Calculated properties

With RPBE, we obtain for the (001) monoclinic TcCu₄₉Ge₆ surface (Pm) a DFT (RPBE) adsorption energy for H* of -0.35 eV, an adsorption energy of OH calculated with the RPBE functional of -0.38 eV and a ΔE(*H) − ΔE(*OH) (GGA-RPBE) of 0.02 eV.